{"compound": "Ti6InSb", "space_group": "Amm2", "method": "DFT-r2SCAN", "bulk modulus K [GPa]": 114}
{"compound": "Sr3PtAu2", "space_group": "Cmmm", "method": "DFT-r2SCAN", "real permittivity ε′ at 633 nm": 1.7, "ε2 at 633 nm": 12}
{"compound": "Cd3SeTe2", "space_group": "C2/c", "method": "DFT-r2SCAN", "volumetric mass density [g/cm^3]": 6.950, "average nearest-neighbour interatomic distance [Å]": 2.878, "a [Å]": 7.312, "unit-cell edge length b [Å]": 12.80, "length of lattice vector c [Å]": 7.290, "β angle of the conventional unit cell [°]": 109.9}
{"compound": "Tm2ReAl3", "space_group": "P63/mmc", "method": "linear response in r²SCAN", "λep": 0.32}
{"compound": "Sr3Cu2Fe2O5S2", "space_group": "I4/mmm", "system": "(001) surface, ending in half a plane of Cu over S, from the bulk band edges", "method": "DFT-HSE06", "E_vac − E_CBM [eV]": 3.25}
{"compound": "Zr2CO", "space_group": "P4/mmm", "method": "DFT-PBEsol", "remark": "without LO-TO splitting", "ω_max(Γ) [cm⁻¹]": 532}
{"compound": "VTaCN", "space_group": "P31m", "method": "LAK", "V/N [A^3/atom]": 11.0}
{"compound": "LaTa5N4", "space_group": "P21/m", "method": "DFT-r2SCAN", "volumetric mass density [g/cm^3]": 13.35, "energy above the lowest-energy combination of other phases [meV per atom]": 68, "cohesive energy of the solid [eV/atom]": 7.45, "total density of states (TDOS) at EF [per eV per atom]": 0.31}
{"compound": "CsPuVI6", "space_group": "P312", "method": "r²SCAN+U", "V/N [A^3/atom]": 50.4}
{"compound": "Ba3(AsO4)2", "space_group": "R-3m", "system": "missing arsenic atom (VAs)", "method": "r²SCAN with HSE06 band edges", "number of unpaired spins in charge state +2": 1, "number of unpaired spins in charge state +1": 0.00, "number of unpaired spins in charge state -1": 0.00, "number of unpaired spins in charge state -3": 0.00}
{"compound": "MgInAlS4", "space_group": "I-4", "system": "at 300 K", "method": "DFT-r2SCAN", "frequency at 50% cumulative lattice thermal conductivity for 100 nm grains [cm⁻¹]": 53, "frequency at 90% cumulative lattice thermal conductivity for 100 nm grains [cm⁻¹]": 127}
{"compound": "ZnO-In2O3 glass (molar ratio 86.4:13.6)", "method": "r²SCAN+rVV10", "remark": "a learned potential made the glass; this method failed its lab check; its conductivities tend to be low", "100 K thermal conductivity by the Allen-Feldman (AF) method [W m-1 K-1]": 0.481, "150 K thermal conductivity by the Allen-Feldman (AF) method [W m-1 K-1]": 0.612, "200 K thermal conductivity by the Allen-Feldman (AF) method [W m-1 K-1]": 0.698, "250 K thermal conductivity by the Allen-Feldman (AF) method [W m-1 K-1]": 0.756, "400 K thermal conductivity by the Allen-Feldman (AF) method [W m-1 K-1]": 0.842, "500 K thermal conductivity by the Allen-Feldman (AF) method [W m-1 K-1]": 0.867}
{"compound": "Hf2Mo", "space_group": "P4/mmm", "method": "DFT-PBEsol", "minimum optical phonon frequency ω_min at the Γ point (imaginary modes negative) [cm⁻¹]": 46.01}
{"compound": "Hf4CoAu", "space_group": "P4/mmm", "method": "DFT-r2SCAN", "density of states at the Fermi energy [per eV per atom]": 0.65}
{"compound": "monoclinic TaTe2", "space_group": "C2/m", "method": "r²SCAN+rVV10", "Ta 5d PDOS per atom integrated over occupied states": 4.1, "DOS-weighted average of E − EF over occupied Ta 5d states [eV]": -2.56, "Te 5s PDOS per atom integrated over occupied states": 1.8, "DOS-weighted average of E − EF over occupied Te 5s states [eV]": -11.49, "Te 5p PDOS per atom integrated over occupied states": 4.2, "DOS-weighted average of E − EF over occupied Te 5p states [eV]": -3.20}
{"compound": "Li6Nb2O7", "space_group": "P-1", "system": "(1-20) surface plane, Li termination above Li4Nb2O7", "method": "DFT-r2SCAN", "average surface stress (fxx + fyy)/2 (positive in tension) [N/m]": 1.3}